DFT-r2SCAN run on Y2Zn17 (space group R-3m) finished: heat capacity Cv at 50 K = 165 J/(mol K), heat capacity Cv at 100 K = 338 J/(mol K), heat capacity Cv at 200 K = 431 J/(mol K), heat capacity Cv at 298 K = 454 J/(mol K), heat capacity Cv at 600 K = 469 J/(mol K), heat capacity Cv at 1000 K = 471 J/(mol K)